Simulation summary

With PBE, we obtain for Li7Si2B2 (space group No. 166) a density of 1.49 g/cm³, an energy above competing phases of 70 meV/atom, a cohesive energy of 3.17 eV/atom and a states at Fermi level of 0.10 per eV per atom.
Calculations on Bi2TiO5 (space group No. 107) with rev-vdW-DF2 yield a density of 6.57 g/cm³ and an energy above competing phases of 164 meV/atom.